α-quartz silicon dioxide (space group P3₂21), complex formed by Ga on the Si site and Ge on the Si site (Ga_{Si}–Ge_{Si}) by HSE06 hybrid DFT → binding energy Eb (Ga_{Si} (q = 0) + Ge_{Si} (q = 0) → (Ga_{Si}–Ge_{Si}) (q = 0), energy cost of separating the pair) 0.05 eV
monoclinic zirconium oxide, complex formed by Al on the Zr site and C on the O site (Al_{Zr}–C_{O}) by HSE06 hybrid DFT → binding energy Eb (Al_{Zr} (q = -1) + C_{O} (q = +3) → (Al_{Zr}–C_{O}) (q = +2), energy cost of separating the pair) 2.67 eV, binding energy Eb (Al_{Zr} (q = -1) + C_{O} (q = +2) → (Al_{Zr}–C_{O}) (q = +1), energy cost of separating the pair) 2.41 eV, binding energy Eb (Al_{Zr} (q = -1) + C_{O} (q = -2) → (Al_{Zr}–C_{O}) (q = -3), energy cost of separating the pair) -0.33 eV
theta-aluminium oxide, complex formed by N on the O site and an Al vacancy defect (N_{O}–Vac_{Al}) by HSE06 hybrid DFT (remark: N_O–v_Al can rearrange into a lower defect; v_Al(-3) may not be converged) → binding energy Eb (Fermi level in the middle of the gap, energy cost of separating the pair) -0.48 eV
4H-SiC (space group P63mc), As on Si's site next to interstitial F by HSE06 hybrid DFT → binding energy Eb (Fermi level at the valence band maximum, energy cost of separating the pair) -0.36 eV, binding energy Eb (Fermi level in the middle of the gap, energy cost of separating the pair) 0.52 eV, binding energy Eb (Fermi level at the conduction band minimum, energy cost of separating the pair) 0.52 eV, binding energy Eb (neutral pair from neutral constituents, energy cost of separating the pair) 3.66 eV
HfO2 (space group Pca21), Ta on Hf's site next to Y on Hf's site by r2SCAN meta-GGA (remark: some electrons of Ta_Hf–Y_Hf(-4) may be the host's own; some electrons of Ta_Hf(-3) may be the host's own) → binding energy Eb (Ta_{Hf} (q = -3) + Y_{Hf} (q = -1) → (Ta_{Hf}–Y_{Hf}) (q = -4), energy cost of separating the pair) -0.23 eV
beta-gallia (space group C2/m), complex formed by Ca on the Ga site and Mg on the Ga site (Ca_{Ga}–Mg_{Ga}) by r2SCAN meta-GGA → binding energy Eb (Ca_{Ga} (q = 0) + Mg_{Ga} (q = 0) → (Ca_{Ga}–Mg_{Ga}) (q = 0), energy cost of separating the pair) -0.11 eV, binding energy Eb (Ca_{Ga} (q = -1) + Mg_{Ga} (q = 0) → (Ca_{Ga}–Mg_{Ga}) (q = -1), energy cost of separating the pair) -0.09 eV, binding energy Eb (Ca_{Ga} (q = -1) + Mg_{Ga} (q = -1) → (Ca_{Ga}–Mg_{Ga}) (q = -2), energy cost of separating the pair) -0.45 eV
wurtzite zinc(II) oxide (space group P6₃mc), complex formed by Mg on the Zn site and Si on the Zn site (Mg_{Zn}–Si_{Zn}) by HSE06 hybrid DFT → binding energy Eb (Fermi level at the valence band maximum, energy cost of separating the pair) -0.01 eV, binding energy Eb (Fermi level in the middle of the gap, energy cost of separating the pair) -0.01 eV, binding energy Eb (Fermi level at the conduction band minimum, energy cost of separating the pair) -0.01 eV, binding energy Eb (neutral pair from neutral constituents, energy cost of separating the pair) -0.01 eV
bixbyite indium sesquioxide (space group Ia-3), complex formed by Mg on the In site and a F interstitial (Mg_{In}–Fᵢ) by PBE0 (remark: Mg_In–F_i(0) can rearrange into a lower defect; Mg_In–F_i can rearrange into a lower defect; F_i can rearrange into a lower defect) → binding energy Eb (Mg_{In} (q = 0) + Fᵢ (q = 0) → (Mg_{In}–Fᵢ) (q = 0), energy cost of separating the pair) 0.33 eV